DFT results

PBEsol run on Mn3Mg2LiO8 (R3m) finished: cell volume (hexagonal axes) = 412.2 Å³, number of atoms in the cell = 42
HSE06 run on Ni12WRe2 (I4/m) finished: volume of the unit cell (30 atoms) = 334.3 Å³
r2SCAN run on Ba3MgAg (Cmcm) finished: volume of the unit cell (Z = 4) = 870.0 Å³
r2SCAN run on TaTiGe2Si2 (F222) finished: cell volume = 361.8 Å³, number of atoms in the cell = 24